Within Ziman's formula (on r²SCAN's electron-phonon coupling, with PBEsol's spin-orbit correction), TaW3N [#129] (spin-orbit: if heavy) is found to have a phonon-limited TCR at 300 K (r2SCAN, including any SOC correction) of 0.376 % per K.
TaGeSi [#153] was studied in Ziman's formula (on r²SCAN's electron-phonon coupling, with PBEsol's spin-orbit correction), where its phonon-limited TCR at 300 K (r2SCAN, including any SOC correction) equals 0.376 % per K.